Task: estimate the r2SCAN+rVV10 shifted to the HSE06 gap result for monoclinic OsBrCl₆ [C2/c].
Answer: refractive index at long wavelengths 2.29, electronic permittivity 5.23, refractive index at 589 nm 2.93, birefringence at long wavelengths 0.617, birefringence at 589 nm 1.118 and onset of direct absorption at 1 per μm 1.80 eV

Task: estimate the r2SCAN+rVV10 result for orthorhombic Tl₂CsBr₄ [Cmcm].
Answer: formation energy -1.12 eV per atom

Q: What does r²SCAN give for orthorhombic VPaO₅ [Pbcm]?
A: The formation energy is -3.19 eV per atom.

Task: estimate the HSEsol result for B1 hafnium(III) nitride.
Answer: Debye temperature 524 K
When HfN (Fm-3m) is measured, the Debye temperature is 421 K (calorimetric).

Q: What does r2SCAN+rVV10 give for the trigonal Pr₂O₂S(01-11)/tetragonal BaTiO₃(100) interface?
A: The work of separation is 1.72 J/m², the shortest distance across is 1.94 Å and the interface dipole is -0.853 eV.

Q: What does HSE06 give for a (100)-cut slab of Ag₃Au₄Pd (t_film ≈ 10 Å, surface ∥ parent {110}_tet, Li replacing the outermost Ag)?
A: The work function is 4.19 eV.

Task: estimate the r²SCAN result for Ag4Zn3Al [I4/mmm].
Answer: states at the Fermi level 0.23 per eV per atom

Q: What does r²SCAN give for monoclinic Ag₅LiF₆ [C2/m]?
A: The calculated least direct gap is 0.39 eV.